Simulation summary

Formula  Method  Result
I41md NbAs(001) on Fm-3m Co2FeAl(100), fit 2  r2SCAN+rVV10  smallest cross-interface atomic separation 2.15 Å
Fm-3m Pt(111) on P42/nmc HfO2(101)  r2SCAN+rVV10  smallest cross-interface atomic separation 2.12 Å; interfacial dipole energy 0.422 eV
hexagonal Sr (10-10)/monoclinic Lu2Si2O7 (110)  r2SCAN+rVV10  smallest cross-interface atomic separation 2.49 Å; interfacial dipole energy 0.0504 eV
cubic Na (110)/orthorhombic TaB (010)  r2SCAN+rVV10  smallest cross-interface atomic separation 3.31 Å
Pmmn Cu3Sn(100) on P-3m1 ZrSe2(0001)  r2SCAN+rVV10  smallest cross-interface atomic separation 2.46 Å; interfacial dipole energy -0.51 eV
P-62m TaN(10-11) on Pna21 MgSiN2(010)  r2SCAN+rVV10  smallest cross-interface atomic separation 1.82 Å; interfacial dipole energy 0.370 eV
tetragonal Gd2BiO2 (001)/tetragonal CuInS2 (110)  r2SCAN+rVV10  smallest cross-interface atomic separation 2.70 Å; interfacial dipole energy -0.237 eV
cubic SrHg (110)/trigonal Si3N4 (10-10)  r2SCAN+rVV10  smallest cross-interface atomic separation 2.51 Å; interfacial dipole energy -0.73 eV
orthorhombic V2C (110)/cubic TiCoSb (110)  r2SCAN+rVV10  smallest cross-interface atomic separation 2.17 Å; interfacial dipole energy -0.17 eV
tetragonal TaO2 (110)/cubic ZnS (110)  r2SCAN+rVV10  smallest cross-interface atomic separation 1.95 Å; interfacial dipole energy -0.488 eV
P63/mmc Ti3Al(10-10) on I4/mmm Bi2O2Se(112)  r2SCAN+rVV10  smallest cross-interface atomic separation 1.85 Å
cubic LaSn3 (100)/cubic MgO (100)  r2SCAN+rVV10  smallest cross-interface atomic separation 2.60 Å; interfacial dipole energy 1.02 eV
cubic PrCd (110)/orthorhombic SrY2O4 (101)  r2SCAN+rVV10  smallest cross-interface atomic separation 2.28 Å; interfacial dipole energy 0.919 eV
monoclinic CoGe (001)/monoclinic Ca3WO6 (001)  r2SCAN+rVV10  smallest cross-interface atomic separation 1.79 Å
cubic LiF (100)/cubic Si (111), lattice match 2  r2SCAN+rVV10  smallest cross-interface atomic separation 1.80 Å
I-42d SiO2(110) on Pnma BaSi2O5(100)  r2SCAN+rVV10  smallest cross-interface atomic separation 1.65 Å